First-principles data

CdHgTe2 (space group P3m1); r2SCAN meta-GGA; unit cell volume: 141.8 Å³; number of atoms in the cell: 4
SrV2SbO8 (space group C2/m, #12); r2SCAN+U; unit-cell volume: 359.8 Å³; number of formula units Z: 2
Re2S3Se (space group Cm, #8); DFT-LDA; cell volume V: 213.5 Å³; number of formula units Z: 2
ordered ZnP0.5As1.5 (space group Cmc2_1, #36); DFT (PBEsol); unit-cell volume (24 atoms): 512.8 Å³; volume per atom: 21.37 Å³
rock-salt EuSe (space group Fm-3m); vdW-DF2; unit-cell volume: 249.2 Å³; number of atoms in the cell: 8
Y2Pt (space group Pnma, #62); r2SCAN meta-GGA; unit cell volume (12 atoms): 302.2 Å³
ZrTiNiSi3 (space group Amm2, #38); DFT (PBEsol); volume of the conventional unit cell: 177.3 Å³; number of formula units Z: 2
Zr3Ru4Ge4 (space group Immm, #71); r2SCAN meta-GGA; volume of the conventional unit cell (Z = 2): 363.9 Å³
Ca2GaGe (space group Amm2, #38); r2SCAN meta-GGA; conventional cell volume: 202.8 Å³; number of formula units Z: 2
Zr2Pd2GaBi (space group I-42d); r2SCAN meta-GGA; unit cell volume (Z = 4): 505.7 Å³
SrThBr6 (space group Pmma, #51); PET-OMat-S+D3(BJ) (machine-learned potential); cell volume (Z = 2): 474.6 Å³
ZnSiN2 (space group R-3m, #166); DFT (PBEsol); unit cell volume (hexagonal axes): 102.7 Å³; number of formula units Z: 3
B2 YP; PET-OMat-S (machine-learned potential); volume of the unit cell: 41.96 Å³; number of formula units Z: 1; volume per atom: 20.98 Å³
SrCaYBiO6 (space group P-1); HSEsol; volume of the conventional unit cell: 277.6 Å³; number of formula units Z: 2
hcp Cu (space group P6_3/mmc, #194); EAM (force field); unit cell volume (2 atoms): 23.95 Å³
LuNbSi2 (space group Pmc21); PET-OMAD-S (machine-learned potential); cell volume (Z = 2): 134.7 Å³
Zn6GaAlSb4Te5 (space group P2_1, #4); r2SCAN+rVV10; conventional cell volume: 990.4 Å³; number of formula units Z: 2; volume per atom: 29.13 Å³
V5Mo3 (space group Pmm2, #25); DFT (PBEsol); cell volume: 110.1 Å³; number of formula units Z: 1; volume per atom: 13.76 Å³
AlIn3S4 (space group Pm); r2SCAN meta-GGA (remark: doubtful: it relaxed to a cell whose proportions differ from the given one's by over 8%); unit cell volume: 194.9 Å³; number of formula units Z: 1; volume per atom: 24.36 Å³
Zn6S3SeTe2 (space group P3m1); r2SCAN+rVV10; unit-cell volume (Z = 1): 271.9 Å³
carobbiite (KF); DFT-LDA; unit cell volume (8 atoms): 135.8 Å³
Rh3Co (space group Pm-3m); DFT (PBEsol); conventional cell volume: 51.63 Å³; number of atoms in the cell: 4
NbVBr2Cl2 (space group P-1); r2SCAN+U+rVV10; volume of the conventional unit cell: 283.9 Å³; number of formula units Z: 2
antifluorite K2ReCl6 (space group Fm-3m); PET-OMat-S (machine-learned potential) (remark: not the ground state); cell volume V: 1019 Å³; number of formula units Z: 4